Calculated properties

formula & space group & method & result \\
\hline
zircon-type terbium vanadate & - & r2SCAN & hole effective mass m$_h$* in the (001) plane 3.6 m_e; hole effective mass along the c axis 6.9 m_e \\
C$_{21}$H$_{14}$O$_2$Se & P1, triclinic & r2SCAN+rVV10 & effective mass of holes at 7° to the a-axis 5.8 m_e; m$_h$* at 8° from [01$\bar{1}$] 24 m_e; m$_h$* at 10° from [111] 27 m_e \\
TlNO3-III & Pnma & r2SCAN & m$_h$* (∥ b) 2.0 m_e; hole effective mass along the c axis 5.5 m_e; effective hole mass parallel to a 8.1 m_e \\
Pr$_6$Ti$_2$O$_6$S$_7$ & P2$_1$/m, monoclinic & r2SCAN & m$_h$* at 6° from [10$\bar{1}$] 0.93 m_e; m$_h$* (∥ b) 2.6 m_e; m$_h$* at 12° from [101] 3.4 m_e \\
Sn$_4$SI$_6$ & C2/m, monoclinic & r2SCAN+rVV10 & m$_h$* (∥ b) 0.62 m_e; hole mass 7° off the bc-plane normal 0.89 m_e; hole effective mass at 7 degrees from the crystallographic c direction 1.9 m_e \\
NaCoZnH6 & P312 & r2SCAN & hole effective mass m$_h$* in the (001) plane 2.6 m_e; hole effective mass along the c axis 9.2 m_e \\
sodium vanadium arsenide Na$_2$VAs$_2$ & Ibam, orthorhombic & r2SCAN & hole effective mass along the c axis 0.14 m_e \\
Ba3Th2ZrAs6 & C2/m & r2SCAN+rVV10 & effective hole mass parallel to a 0.35 m_e; m$_h$* (∥ b) 0.36 m_e; effective hole mass along the ab-plane normal 0.70 m_e \\
Li$_5$BS$_4$ & Pmmn, orthorhombic & r2SCAN & effective hole mass parallel to a 0.63 m_e; m$_h$* (∥ b) 5.3 m_e; hole effective mass along the c axis 6.1 m_e \\
potassium tin iodide K$_2$SnI$_4$ & Cmmm, orthorhombic & r2SCAN+rVV10 & hole effective mass along the c axis 1.0 m_e; m$_h$* (∥ b) 4.6 m_e; effective hole mass parallel to a 7.0 m_e \\
PdIBr4 & P-1 & r2SCAN+rVV10 & effective mass of holes at 25° to the a-axis 3.7 m_e; m$_h$* at 9° from [11$\bar{1}$] 13 m_e \\
barium tungsten oxide Ba$_2$W$_3$O$_{10}$ & C2/m, monoclinic & r2SCAN+U & m$_h$* (∥ b) 0.79 m_e; effective mass of holes at 6° to the a-axis 23 m_e \\
sodium magnesium hydride Na$_4$Mg$_3$H$_{10}$ & I4/mmm, tetragonal & r2SCAN & hole effective mass m$_h$* in the (001) plane 0.80 m_e; hole effective mass along the c axis 3.2 m_e \\
RbTlWCl6 & P-31c & r2SCAN+U+rVV10 & hole effective mass m$_h$* in the (001) plane 2.9 m_e; hole effective mass along the c axis 5.8 m_e \\
Fr2TeCl4 & I4/mmm & r2SCAN+rVV10 & hole effective mass m$_h$* in the (001) plane 13 m_e; hole effective mass along the c axis 7.5 m_e \\
Cs3H8KZn2 & No. 164 & r2SCAN & hole effective mass m$_h$* in the (001) plane 4.1 m_e; hole effective mass along the c axis 0.66 m_e \\